First-principles data

Calculations on BaYAgTe3 [Cmcm] with optB86b-vdW yield a conventional cell volume (24 atoms) of 758.2 Å³. Calculations on RbLaPdO$_3$ [C2/m] with r2SCAN yield a unit cell volume of 406.6 Å³ and a number of formula units Z of 4. Calculations on IrCsS2 [R3m] with LDA yield a unit cell volume (hexagonal axes) of 254.1 Å³ and a number of atoms in the cell of 12. Calculations on Pt$_2$Te$_3$ [R-3m] with r2SCAN+D4 yield a volume of the unit cell (hexagonal axes) of 722.1 Å³, a number of formula units Z of 6 and a volume per atom of 24.07 Å³. Calculations on Ti$_2$Ru$_3$Al [P4/mmm] with mBEEF yield a cell volume (6 atoms) of 83.27 Å³. Calculations on CaMg$_2$Al$_2$Se$_6$ [P1] with PBEsol yield a cell volume of 303.3 Å³ and a number of formula units Z of 1. With r2SCAN+rVV10, we obtain for Cs$_2$Ce$_2$NpS$_6$ [C2/m] a unit cell volume (Z = 2) of 729.3 Å³ and a volume per atom of 33.15 Å³. Calculations on HfZrSi2O8 [I-4m2] with PET-MAD-S 1.6 (machine-learned potential) yield a cell volume of 260.8 Å³ and a number of formula units Z of 2. With r2SCAN+rVV10, we obtain for Sn$_2$Zn$_2$SeTe$_3$ [P3m1] a conventional cell volume of 280.8 Å³ and a number of formula units Z of 1. Calculations on NP-LaPdSn with r2SCAN yield a unit cell volume (12 atoms) of 294.8 Å³. Calculations on Hf3Ge3N8 [R-3m] with PBE yield a unit cell volume (hexagonal axes) of 504.9 Å³, a number of atoms in the cell of 42 and a volume per atom of 12.02 Å³. With LDA, we obtain for C40 VSi2 [P6222] a unit cell volume (Z = 3) of 110.3 Å³. With PBE+D3(BJ), we obtain for Hf2ZrS3Se3 [Cm] a cell volume of 413.9 Å³ and a number of formula units Z of 2. Calculations on NbMoAs$_4$ [C2/m] with PET-OMat-S (machine-learned potential) yield a unit cell volume of 200.6 Å³, a number of formula units Z of 2 and a volume per atom of 16.72 Å³. Calculations on MgZn3S4 [P-4m2] with PET-MAD-S 1.6 (machine-learned potential) yield a volume of the unit cell of 162.5 Å³ and a number of formula units Z of 1. With r2SCAN, we obtain for Zr$_2$Si$_2$SbTe [P4mm] a cell volume V (6 atoms) of 124.0 Å³. With SevenNet-0 (machine-learned potential), we obtain for Ag$_2$B [P6$_3$/mmc] a cell volume of 89.20 Å³ and a number of atoms in the cell of 6. Calculations on L11 PtCu [R-3m] with PBEsol yield a conventional cell volume (hexagonal axes) of 80.42 Å³ and a number of atoms in the cell of 6. With Tersoff (force field), we obtain for zincblende SiGe a cell volume V of 170.2 Å³ and a number of formula units Z of 4. Calculations on Mg$_2$InH [P4/nmm] with r2SCAN yield a cell volume of 139.9 Å³ and a number of formula units Z of 2. With rSCAN, we obtain for SnGeSi$_6$ [P-42m] a cell volume of 176.6 Å³ and a number of atoms in the cell of 8. With PET-MAD-S 1.6 (machine-learned potential), we obtain for Ir$_4$MgZnAl$_2$ [I4/mmm] a conventional cell volume of 218.1 Å³ and a number of formula units Z of 2. With PBEsol, we obtain for NbW3Ti2C6 [C2/m] a cell volume V of 245.1 Å³ and a number of atoms in the cell of 24. With AM05, we obtain for Pd3Si [Pnma] a conventional cell volume (16 atoms) of 226.2 Å³ and a volume per atom of 14.14 Å³. With r2SCAN+rVV10, we obtain for Na$_4$SrSb$_2$ [R-3m] a cell volume V (hexagonal axes) of 618.0 Å³ and a number of atoms in the cell of 21. Calculations on PuIn$_2$ [Fd-3m] with mBEEF yield a cell volume V of 604.4 Å³ and a number of atoms in the cell of 24. With PBEsol, we obtain for TlLuTe$_2$ [P6$_3$/mmc] a unit cell volume (Z = 2) of 256.0 Å³. With AM05, we obtain for orthorhombic I (remark: it relaxed far from the starting structure) a conventional cell volume (8 atoms) of 747.1 Å³. Calculations on NaSi [I41/acd] with SevenNet-l3i5 (machine-learned potential) (remark: doubtful: it relaxed to a cell whose proportions differ from the given one's by over 8%) yield a unit cell volume (32 atoms) of 918.0 Å³ and a volume per atom of 28.69 Å³. With PET-OMat-S (machine-learned potential), we obtain for AgCo8 [I4/mmm] a cell volume of 209.5 Å³ and a number of atoms in the cell of 18. With PET-OMat-S (machine-learned potential), we obtain for Li2MgZnN2 [R3m] a unit cell volume (hexagonal axes, 18 atoms) of 183.6 Å³. Calculations on PtSe$_2$ [P2$_1$/c] with r2SCAN+D4 yield a unit cell volume of 136.3 Å³ and a number of formula units Z of 2.